Computed values

ThMn4C4 (space group I4/m), (120) facet by DFT-r2SCAN => surface energy 1.73 J/m2
Cd6Te5S (space group P3m1), (11-21) facet by r2SCAN+rVV10 => surface energy 0.42 J/m2